r²SCAN run on RhPd2Pt [P4/mmm] finished: volume-normalized absorption cross section of a small nanosphere in water (400–700 nm) = 11 μm²/μm³, volume-normalized absorption cross section of a small nanosphere in water (700–1350 nm) = 2.4 μm²/μm³
r²SCAN run on Fe2RhGe [F-43m] finished: volume-normalized absorption cross section of a small nanosphere in water (400–700 nm) = 16 μm²/μm³, volume-normalized absorption cross section of a small nanosphere in water (700–1350 nm) = 5.1 μm²/μm³